[r2SCAN+U] Ba2TaVO6 (space group I4/mmm, tetragonal): cell volume (Z = 2) = 266.0 Å³
[r2SCAN+U] Co4InO8 (space group Cm, monoclinic): volume of the conventional unit cell = 273.3 Å³, number of atoms in the cell = 26
[HSE06] Sr5CaAs4P2 (space group Amm2, orthorhombic): cell volume V = 701.9 Å³, number of atoms in the cell = 24
[r2SCAN] CrPt2In (space group P4/mmm, tetragonal): volume of the conventional unit cell (Z = 1) = 65.04 Å³
[OFR2] anti-ReO3 Cu3N: unit cell volume = 53.80 Å³, number of formula units Z = 1, volume per atom = 13.45 Å³
[MS-B86bl] Y6Ru8BiSb (space group P2/m, monoclinic): unit-cell volume = 301.3 Å³, number of formula units Z = 1
[r2SCAN] SrPmAlO4 (space group I4mm): unit-cell volume (14 atoms) = 170.8 Å³
[HSEsol] TiRh (space group Pmma, orthorhombic): unit cell volume (12 atoms) = 170.7 Å³, volume per atom = 14.23 Å³
[HSE03] Ba2As (space group I4/mmm, tetragonal): unit-cell volume = 458.8 Å³, number of formula units Z = 4
[PBEsol] Pb3Sn2Se2Te3 (space group C2/m): cell volume V = 604.5 Å³, number of formula units Z = 2, volume per atom = 30.22 Å³
[PBEsol] TaMoN (space group P4/nmm, tetragonal): cell volume V = 72.99 Å³, number of atoms in the cell = 6
[HSE06] Ta10IrPd (space group P-1): cell volume V = 208.0 Å³, number of formula units Z = 1
[PET-MAD-S 1.6 (machine-learned potential)] AuMg (space group P63/mmc, hexagonal): unit cell volume = 82.62 Å³, number of atoms in the cell = 4
[r2SCAN] ZnTe: cell volume = 226.4 Å³, number of formula units Z = 4
[r2SCAN] Na2Cu2ThTe4 (space group C2/m, monoclinic): unit cell volume = 512.5 Å³, number of atoms in the cell = 18, volume per atom = 28.47 Å³
[PET-MAD-S 1.6 (machine-learned potential)] Cs2ZnPbCl6 (space group Fm-3m, cubic): volume of the unit cell = 1204 Å³, number of atoms in the cell = 40, volume per atom = 30.10 Å³
[BLYP] spinel FeCr2S4 (space group Fd-3m): cell volume = 1032 Å³, number of formula units Z = 8
[PBE] TiGeSi (space group F222): unit cell volume = 363.5 Å³, number of atoms in the cell = 24, volume per atom = 15.14 Å³
[r2SCAN] Li12In4AsP7 (space group C2): volume of the conventional unit cell = 877.4 Å³, number of atoms in the cell = 48
[r2SCAN] pure-silica chabazite (SiO2) (space group R-3m): unit cell volume (hexagonal axes) = 2376 Å³, number of atoms in the cell = 108
[r2SCAN] Hf2Al2C3 (space group C2/m, monoclinic): volume of the conventional unit cell (Z = 2) = 176.0 Å³
[PBEsol] Ti2As (space group P4/nmm, tetragonal): volume of the unit cell = 92.70 Å³, number of formula units Z = 2
[Stillinger-Weber (force field)] Cd4SSe3 (space group Pmn21, orthorhombic): unit cell volume = 431.1 Å³, number of formula units Z = 2
[PBE] In2ScAlN4 (space group Cm): volume of the conventional unit cell = 227.6 Å³, number of atoms in the cell = 16